Simulation summary

Compound, Symmetry, Method, Remark, Result
Hf3GeO8, Cmmm, SevenNet-0 (machine-learned potential), -, unit-cell volume (24 atoms) 254.0 Å³
PbZr4Ge, Imma, GAM, -, unit cell volume 533.4 Å³; number of formula units Z 4
C8H5ClN4, P-1, CHGNet 0.3.0+D3(BJ) (machine-learned potential), doubtful: it relaxed to a cell whose proportions differ from the given one's by over 8%, conventional cell volume 398.3 Å³; number of formula units Z 2
Ga3AgPd, C2/m, r2SCAN, -, unit-cell volume 341.6 Å³; number of atoms in the cell 20; volume per atom 17.08 Å³
CuMgSrP2, P3m1, MACE-MPA-0 (machine-learned potential), -, unit-cell volume 107.1 Å³; number of formula units Z 1
Ta7RhGd8O32, C2, r2SCAN, -, unit cell volume (96 atoms) 1212 Å³; volume per atom 12.62 Å³
PbCdTe2, P3m1, PBE, -, unit-cell volume (4 atoms) 167.8 Å³
GeSiCSn, Pmm2, PET-MAD-S 1.6 (machine-learned potential), -, unit cell volume 146.0 Å³; number of formula units Z 2; volume per atom 18.25 Å³
full-Heusler AlFe2V, -, r2SCAN, -, cell volume (16 atoms) 181.1 Å³
ThBiTe, P4/nmm, r²SCAN+rVV10, -, conventional cell volume 186.5 Å³; number of atoms in the cell 6; volume per atom 31.08 Å³
Na4SiO4, P-43n, HSE06, -, volume of the unit cell 877.7 Å³; number of formula units Z 8
NiIrGe2, P21/m, r2SCAN, -, unit-cell volume (Z = 2) 117.1 Å³